Computed values

formula, space group, case, functional, result
H3 O6 P2 Rb1, "P-1, No. 2", at 300 K, r²SCAN, cutoff frequency for 50% of the phonon heat transport in 100 nm grains 45 1/cm; cutoff frequency for 90% of the phonon heat transport in 100 nm grains 409 1/cm
Ca1 Ni1, "R-3m, No. 166", -, r²SCAN+rVV10, modulus of rigidity (G) 16.5 GPa; Young's modulus E 42.8 GPa; ν 0.30; density ρ 3.37 g/cm3; bulk modulus −V(∂P/∂V) 33.1 GPa; A^U 2.9
La1 Ni2 Sn2, "I4/mmm, No. 139", "(1 0 3) surface plane, terminated by Ni over Sn", r²SCAN, workfunction 3.99 eV
As1 Cu1 Sr1, "P63/mmc, No. 194", V_Cu center, r²SCAN with HSE06 band edges, (0/-) thermodynamic transition level above the valence band edge 0.01 eV; (0/-) thermodynamic transition level below the conduction band edge 0.53 eV